r2SCAN meta-GGA run on NbRuB3 (space group Cmcm) finished: theoretical density = 7.98 g cm⁻³, energy above the lowest-energy combination of other phases = -3 meV atom⁻¹, E_coh per atom = 6.84 eV per atom, density of states at the Fermi energy = 0.41 per eV per atom
r2SCAN+D3(BJ) run on CaThI4Br2 (space group C2) finished: theoretical density = 4.652 g cm⁻³, average nearest-neighbour interatomic distance = 2.964 Å, lattice parameter a = 7.548 Å, b = 12.53 Å, c-axis length = 7.537 Å, cell angle beta (conventional cell) = 109.7 degrees
r2SCAN meta-GGA run on Ba2Ca6Ir (space group Fm-3m) finished: theoretical density = 3.01 g cm⁻³
r2SCAN+rVV10 run on HfO0.8N0.8 glass (remark: a learned potential made the glass) finished: mass per unit volume = 10.1 g cm⁻³
r2SCAN+rVV10 run on BiAsS3 (space group P2_1) finished: theoretical density = 4.83 g cm⁻³, energy above the lowest-energy combination of other phases = 38 meV atom⁻¹, E_coh per atom = 3.24 eV per atom
r2SCAN meta-GGA run on BaPd2Al5 (space group Immm) finished: theoretical density = 5.07 g cm⁻³, energy above the lowest-energy combination of other phases = -19 meV atom⁻¹, E_coh per atom = 4.16 eV per atom, density of states at the Fermi energy = 0.30 per eV per atom
r2SCAN meta-GGA run on ordered Mg0.5Cd0.25Zn0.25S (space group I-42m) finished: theoretical density = 3.29 g cm⁻³, energy above the lowest-energy combination of other phases = 20 meV atom⁻¹, E_coh per atom = 3.48 eV per atom
r2SCAN meta-GGA run on OsMoRe2O12 (space group P4/mmm) finished: theoretical density = 6.67 g cm⁻³, energy above the lowest-energy combination of other phases = 21 meV atom⁻¹, E_coh per atom = 5.54 eV per atom